Computed values

PET-MAD-S 1.6 (machine-learned potential) predicts that In2AsSb in P4/nmm has a conventional cell volume of 208.1 Å³ and a number of formula units Z of 2.

r2SCAN meta-GGA predicts that La4Ge3 in I-43d has a conventional cell volume (Z = 4) of 828.8 Å³.